DFT results

Calculations on PtCdBi (F-43m) with r2SCAN+rVV10, with independent particles yield a k (film, λ = 248 nm) of 1.87 and a n_film(248 nm) of 1.71. With r2SCAN+U with the gap of HSE06, with independent particles, we obtain for Zn3Ni4Sb2O12 (C2/c) a k (film, λ = 248 nm) of 0.28 and a n_film(248 nm) of 2.25.